DFT results

Compound  Space group  System  Functional  Remark  Result
La3Ta2As2N4  I4/mmm  -  DFT-r2SCAN  -  E_form -1.51 eV atom⁻¹
Li4BaB2N4  P-1  -  DFT-r2SCAN  -  E(VB) − E(VB−1) 0.19 eV
Ca3SbP  Pnma  300 K  r²SCAN+rVV10  -  phonon frequency at 50% of cumulative κ_lat (grain size 100 nm) 126 cm^-1; phonon frequency at 90% of cumulative κ_lat (grain size 100 nm) 245 cm^-1
TaPtSSe3  P3m1  -  DFT-PBEsol  -  mean density of states in a window of roughly ±0.2 eV centred on EF 0.376 states/eV per atom
YZr2N3  P-3m1  -  DFT-r2SCAN  -  shear modulus μ 158 GPa; tensile modulus 385 GPa
Rb3Ac2US6  C2/m  -  r²SCAN+rVV10 shifted to the HSE06 gap  -  calculated onset–gap separation (E_onset − E_gap) 0.03 eV; E_onset (direct absorption, α = 10/μm) 4.34 eV; direct optical absorption coefficient α at λ = 589 nm 3.5 per μm; ideal solar cell efficiency for a 0.5 μm thick absorber with direct absorption only 30.1 %
MAX-phase Ti2GaN(0001) on top of tetragonal CuGaTe2(103)  -  -  r²SCAN+rVV10  -  minimum atom–atom distance between film and substrate 2.61 angstrom; dipole-induced potential shift at the interface 0.325 eV
HfZn5  P-62m  -  DFT-r2SCAN  -  real part of the relative permittivity at 633 nm 8.8; optical dielectric constant (imaginary part, 633 nm) 24
α-Sr  -  (100) surface plane, terminated by Sr over Sr  DFT-r2SCAN  -  Δz of surface Sr (positive away from the slab center) -0.10 angstrom
Ag3SF  R3  -  r²SCAN + SOC  The undoped crystal's own electrons and holes change the coefficient by 10 μV/K or more up to 10¹⁸ per cm³ at 600 K and up to 10¹⁹ at 900 K, and the second set's often at heavier doping and lower temperature too. Those values, of which some even have their sign reversed, hang on the gap, and on giving electrons and holes the same relaxation time. r2SCAN usually makes a gap too narrow. HSE06 gives these bands a gap of 1.43 eV  σa/τ (undoped, 600 K) 0.012 ×10¹⁸ per Ω m s; σa/τ (undoped, 900 K) 0.18 ×10¹⁸ per Ω m s; σc/τ (undoped, 600 K) 0.012 ×10¹⁸ per Ω m s; σc/τ (undoped, 900 K) 0.18 ×10¹⁸ per Ω m s
KCuIn2Se4  I-42m  -  HSEsol  -  calculated band-gap energy 0.68 eV
DyRhIn  P-62m  -  DFT-r2SCAN  -  interband imaginary permittivity ε″ at 3 eV 15; interband imaginary permittivity ε″ at 5 eV 7.4